{"formula": "PbFeBa2O6", "sg": "Fm-3m", "xc": "PBEsol+U", "remark": "not the ground state", "total spin moment per formula unit [μB]": 3.98}
{"formula": "BiNbO4", "sg": "Pnna", "xc": "DFT-r2SCAN", "net moment [μB per formula unit]": 0.00}
{"formula": "Zr5TiN6", "sg": "P-3m1", "xc": "DFT-r2SCAN", "magnetic moment per formula unit [μB]": 0.00}
{"formula": "TaGa2O5", "sg": "P1", "xc": "DFT-r2SCAN", "net magnetic moment per formula unit [μB]": 0.00}
{"formula": "YAuSi", "sg": "P-6m2", "xc": "DFT-r2SCAN", "total spin moment [μB/formula unit]": 0.00}
{"formula": "CdCa4O5", "sg": "C2/m", "xc": "DFT-r2SCAN", "magnetic moment [μB/formula unit]": 0.00}
{"formula": "CuCdAlTe3", "sg": "C2221", "xc": "r²SCAN+rVV10", "net magnetic moment per formula unit [μB]": 0.00}
{"formula": "LaSrNaI6", "sg": "P-31c", "xc": "DFT-r2SCAN", "total spin moment per formula unit [μB]": 0.00}